DFT results

Task: estimate the r2SCAN+rVV10 result for rhombohedral Bi$_3$InTe$_6$ (space group R3m).
Answer: density 7.35 g/cm³, energy above competing phases 11 meV/atom and cohesive energy 2.83 eV/atom

Task: estimate the r2SCAN result for trigonal Ta$_{10}$Al$_6$B (space group P$\bar{3}$1m).
Answer: density 11.89 g/cm³, energy above competing phases 31 meV/atom, cohesive energy 6.66 eV/atom and states at Fermi level 0.59 per eV per atom

Task: estimate the r2SCAN result for V16ON (space group Cmmm).
Answer: density 6.296 g/cm³, mean distance to the nearest neighbour 2.197 Å, lattice constant a 12.22 Å, lattice constant b 12.34 Å, lattice constant c 2.956 Å and mean distance from O to its 6 nearest neighbours 2.025 Å

Task: estimate the r2SCAN result for tetragonal Rb$_4$Ge$_9$ (space group I4mm).
Answer: density 3.78 g/cm³, energy above competing phases 38 meV/atom and cohesive energy 3.06 eV/atom

Q: What does r2SCAN+rVV10 give for monoclinic BaAgAuSiTe$_4$ (space group C2) (remark: elastically unstable)?
A: The density is 6.37 g/cm³.

Q: What does r2SCAN give for monoclinic Ba$_2$Ru$_3$O$_{10}$ (space group C2/m)?
A: The density is 6.29 g/cm³, the energy above competing phases is 24 meV/atom, the cohesive energy is 5.13 eV/atom and the states at Fermi level is 0.32 per eV per atom.

Task: estimate the r2SCAN+D3(BJ) result for CdIn2S4 (space group R3m).
Answer: density 4.613 g/cm³, mean distance to the nearest neighbour 2.511 Å, lattice constant a 4.004 Å, lattice constant c 36.58 Å and mean distance from the Cd site to its 4 nearest neighbours 2.517 Å
When CdIn2S4 (spinel, Fd-3m) is measured, the density is 4.934 g/cm³ (calculated from X-ray cell).

Task: estimate the r2SCAN+rVV10 result for amorphous germanium-arsenic-tellurium (17 at.% Ge, 21 at.% As and 62 at.% Te) (remark: a learned potential made the glass).
Answer: density 5.326 g/cm³, Young's modulus 19.641 GPa, mean coordination 2.607, mean bond length 2.648 Å and formation energy 0.081 eV/atom